DFT results

HISS predicts that the (110) facet of TaMn (Pm-3m, No. 221) (thickness t = 6.4 Å) has a computed bandgap energy of 0.00 eV.

HSE06+D3(BJ) predicts that NbTiMoS<sub>6</sub> (P3m1, No. 156) ((0001) plane strained biaxially by +2%, remaining dimensions unchanged) has a computed bandgap energy of 0.00 eV.